{"compound": "L21 Ni2HfGa", "method": "DFT (r2SCAN)", "mass per unit volume [g/cm3]": 11.11, "cohesive energy of the solid [eV per atom]": 5.18, "DOS(EF) [per eV per atom]": 0.68}
{"compound": "Br5 Mn1 Tl3", "space_group": "C2/c", "method": "r²SCAN+rVV10", "mass per unit volume [g/cm3]": 6.60, "formation energy ΔEcp relative to the most competing phases [meV atom⁻¹]": 41, "cohesive energy of the solid [eV per atom]": 3.01}
{"compound": "UHS", "space_group": "P63/mmc", "method": "DFT (PBE)", "mass per unit volume [g/cm3]": 10.24, "formation energy ΔEcp relative to the most competing phases [meV atom⁻¹]": -99, "cohesive energy of the solid [eV per atom]": 4.91, "DOS(EF) [per eV per atom]": 0.53}
{"compound": "cotunnite-type barium dibromide", "method": "rev-vdW-DF2", "mass per unit volume [g/cm3]": 4.90, "expt.": "density 4.78 g/cm³ (orthorhombic)"}
{"compound": "Cl4 Hg3 Mn1 Te2", "space_group": "C2/m", "method": "r²SCAN+rVV10", "mass per unit volume [g/cm3]": 6.26, "formation energy ΔEcp relative to the most competing phases [meV atom⁻¹]": 22, "cohesive energy of the solid [eV per atom]": 2.46}
{"compound": "SrCuVS3", "space_group": "Cmcm", "method": "DFT (r2SCAN)", "mass per unit volume [g/cm3]": 4.38, "formation energy ΔEcp relative to the most competing phases [meV atom⁻¹]": 56, "cohesive energy of the solid [eV per atom]": 4.59}
{"compound": "Cr1 In1 S2", "space_group": "R3m", "method": "r²SCAN+rVV10", "mass per unit volume [g/cm3]": 4.87, "cohesive energy of the solid [eV per atom]": 3.92, "DOS(EF) [per eV per atom]": 0.082}
{"compound": "Ni2 Ta1 Te3", "space_group": "P2_1/m", "method": "r²SCAN+rVV10", "mass per unit volume [g/cm3]": 8.28, "formation energy ΔEcp relative to the most competing phases [meV atom⁻¹]": 2, "cohesive energy of the solid [eV per atom]": 4.66, "DOS(EF) [per eV per atom]": 0.38}
{"compound": "B2 La1", "space_group": "P6/mmm", "method": "DFT (r2SCAN)", "mass per unit volume [g/cm3]": 6.42, "formation energy ΔEcp relative to the most competing phases [meV atom⁻¹]": 258, "cohesive energy of the solid [eV per atom]": 5.70, "DOS(EF) [per eV per atom]": 0.59}
{"compound": "ordered Hf0.5Zr0.5I2", "space_group": "P2/m", "method": "r²SCAN+rVV10", "mass per unit volume [g/cm3]": 7.01, "formation energy ΔEcp relative to the most competing phases [meV atom⁻¹]": 206, "cohesive energy of the solid [eV per atom]": 3.84, "DOS(EF) [per eV per atom]": 0.46}
{"compound": "ScMgIn", "space_group": "P63/mmc", "method": "DFT (PBEsol)", "mass per unit volume [g/cm3]": 4.74, "DOS(EF) [per eV per atom]": 0.22}
{"compound": "F2 In1 O2 Tl1", "space_group": "Fdd2", "method": "DFT (r2SCAN)", "mass per unit volume [g/cm3]": 8.07, "formation energy ΔEcp relative to the most competing phases [meV atom⁻¹]": -3, "cohesive energy of the solid [eV per atom]": 3.83}
{"compound": "Al3 Li4 Si4 Y3", "space_group": "Immm", "method": "DFT (PBE)", "mass per unit volume [g/cm3]": 3.22, "formation energy ΔEcp relative to the most competing phases [meV atom⁻¹]": 48, "cohesive energy of the solid [eV per atom]": 3.85, "DOS(EF) [per eV per atom]": 0.37}
{"compound": "Os1 Th1", "space_group": "Pm-3m", "method": "DFT (r2SCAN)", "mass per unit volume [g/cm3]": 15.49, "formation energy ΔEcp relative to the most competing phases [meV atom⁻¹]": 208, "cohesive energy of the solid [eV per atom]": 7.14, "DOS(EF) [per eV per atom]": 0.31}
{"compound": "Be1 Mn1 Si1", "space_group": "Imm2", "system": "NM calculation", "method": "DFT (r2SCAN)", "mass per unit volume [g/cm3]": 5.11, "cohesive energy of the solid [eV per atom]": 3.95, "DOS(EF) [per eV per atom]": 0.84}
{"compound": "Ag1 Mn1 O2", "space_group": "C2/m", "method": "DFT (r2SCAN)", "mass per unit volume [g/cm3]": 6.48, "formation energy ΔEcp relative to the most competing phases [meV atom⁻¹]": 81, "cohesive energy of the solid [eV per atom]": 4.37}
{"compound": "Fe1 O6 Pb2 V1", "space_group": "P4/mmm", "method": "r²SCAN+U", "mass per unit volume [g/cm3]": 8.43, "DOS(EF) [per eV per atom]": 0.02}
{"compound": "Rb2K2O(O2)", "space_group": "Cmmm", "method": "r²SCAN+rVV10", "mass per unit volume [g/cm3]": 2.74, "cohesive energy of the solid [eV per atom]": 2.84}
{"compound": "Ba2 Cu1 Li1 N2", "space_group": "P4_2/mnm", "method": "DFT (r2SCAN)", "mass per unit volume [g/cm3]": 5.16, "formation energy ΔEcp relative to the most competing phases [meV atom⁻¹]": 29, "cohesive energy of the solid [eV per atom]": 3.67, "DOS(EF) [per eV per atom]": 0.11}
{"compound": "hexagonal boron nitride", "method": "r²SCAN+rVV10", "mass per unit volume [g/cm3]": 2.33, "formation energy ΔEcp relative to the most competing phases [meV atom⁻¹]": -1249, "cohesive energy of the solid [eV per atom]": 6.96, "expt.": "density 2.27 g/cm³ (hexagonal, ceramic, sintered), cohesive energy 6.6 eV per atom (hexagonal)"}
{"compound": "Fe1 P1 Zr1", "space_group": "Pnma", "method": "DFT (r2SCAN)", "mass per unit volume [g/cm3]": 6.77, "formation energy ΔEcp relative to the most competing phases [meV atom⁻¹]": 22, "cohesive energy of the solid [eV per atom]": 5.60, "DOS(EF) [per eV per atom]": 0.41}
{"compound": "Al1 Cu2 Ga1 Se4", "space_group": "Pmn2_1", "system": "NM calculation", "method": "DFT (r2SCAN)", "mass per unit volume [g/cm3]": 5.16, "cohesive energy of the solid [eV per atom]": 3.69}
{"compound": "LiBePO4", "space_group": "Pna21", "method": "DFT (r2SCAN)", "mass per unit volume [g/cm3]": 2.72, "formation energy ΔEcp relative to the most competing phases [meV atom⁻¹]": 35, "cohesive energy of the solid [eV per atom]": 5.54}
{"compound": "Cs2 Pd1 S2", "space_group": "Immm", "method": "optB86b-vdW", "mass per unit volume [g/cm3]": 5.10, "formation energy ΔEcp relative to the most competing phases [meV atom⁻¹]": -46}